First-principles data

PBEsol gives Ag3TaTe4 in P-43m a reciprocal of the direction-averaged inverse hole effective mass of 0.429 m₀, a Hill shear modulus of 11.13 GPa, a Young's modulus (Voigt–Reuss–Hill average) of 28.62 GPa, an elastic modulus C11 of 43.20 GPa and an elastic modulus C12 of 11.83 GPa.
r2SCAN gives ordered Mg0.5Cd0.5O in Pmmn (remark: doubtful) a reciprocal of the direction-averaged inverse hole effective mass of 1.304 m₀.
PBEsol gives CsLiZnS2 in C2/c a reciprocal of the direction-averaged inverse hole effective mass of 0.688 m₀, a Hill shear modulus of 16.85 GPa, a Young's modulus (Voigt–Reuss–Hill average) of 43.78 GPa, a max. Γ phonon freq. (computed cell) of 353.5 cm-1, a Voigt-Reuss-Hill Poisson ratio ν_VRH of 0.299 and a polycrystalline P-wave velocity of 3.858 km/s.
r2SCAN predicts that LiFeZrSnO6 in R3 (remark: not the ground state; doubtful) has a reciprocal of the direction-averaged inverse hole effective mass of 2.484 m₀.
PBEsol gives Li2PbNb2O7 in I4/mmm a reciprocal of the direction-averaged inverse hole effective mass of 1.019 m₀.
HSE06 predicts that Fr2Na3ICl4 in Cm (remark: doubtful) has a reciprocal of the direction-averaged inverse hole effective mass of 1.714 m₀.
TASK predicts that C4H8N10O8 in P-1 (at a pressure of 3 GPa) (remark: doubtful) has a reciprocal of the direction-averaged inverse hole effective mass of 4.115 m₀.
HSE06 predicts that Cs2InI5 in P4/mmm (remark: doubtful) has a reciprocal of the direction-averaged inverse hole effective mass of 0.914 m₀.
PBEsol gives AuAlSnSe4 in I-4 a reciprocal of the direction-averaged inverse hole effective mass of 0.200 m₀ and a median of the energy distribution of optical transitions of 3.320 eV.
TASK gives NaAgAl2S2Te2 in C2 (remark: doubtful) a reciprocal of the direction-averaged inverse hole effective mass of 1.433 m₀.
rVV10 predicts that CH2ClI in Pna21 (+0.5% isotropic strain within the (001) plane) has a reciprocal of the direction-averaged inverse hole effective mass of 2.734 m₀, an energy difference ΔE with respect to the unstrained lattice of 0.042 meV per atom and an average in-plane stress (tensile positive) of 0.074 GPa.
AM05 predicts that Sc2PAlO6 in R3 (remark: doubtful) has a reciprocal of the direction-averaged inverse hole effective mass of 1.956 m₀.